First-principles data

crystal	symmetry	method	remark	result
monoclinic Sb24BAs7S48	Cm	r2SCAN+D4	-	volume of the unit cell 3885 Å³; number of formula units Z 2
hexagonal KLaCdF6	P-6	DFT (PBEsol)	-	unit cell volume (9 atoms) 125.5 Å³
rhombohedral Ba4ZrO6	R-3c	r2SCAN meta-GGA	-	cell volume V (hexagonal axes, Z = 6) 1214 Å³
Mg2Si	Fm-3m	PBEsol+D3(BJ)	-	cell volume (Z = 4) 248.2 Å³
tetragonal KO	P4_2/mnm	HSE06 hybrid DFT	doubtful: two programs disagree under PBEsol	cell volume (8 atoms) 173.7 Å³
CaSnO3	Cmcm	DFT-LDA	-	conventional cell volume 234.9 Å³; number of formula units Z 4; volume per atom 11.75 Å³
monoclinic Mg3ScN3	P2/m	r2SCAN meta-GGA	-	cell volume V (Z = 2) 182.6 Å³
AlOF	Pnma	r2SCAN+rVV10	-	cell volume V (Z = 4) 119.9 Å³
Cs2H2As2O7	C2/c	r2SCAN meta-GGA	-	unit cell volume 895.4 Å³; number of atoms in the cell 52
rhombohedral Pb3SnS3Se	R3m	HISS	-	unit cell volume (hexagonal axes) 636.5 Å³; number of formula units Z 3
tetragonal In2AlAs3	I-4m2	DFT (PBEsol)	-	volume of the unit cell (12 atoms) 315.7 Å³
TiCl2	Fm-3m	SevenNet-l3i5 (machine-learned potential)	-	volume of the unit cell (12 atoms) 251.5 Å³